half-Heusler BiPtDy, nitrogen at an interstitial site by revTPSS (remark: sensitive to the k-mesh) => E_bind (single N interstitial) -1.90 eV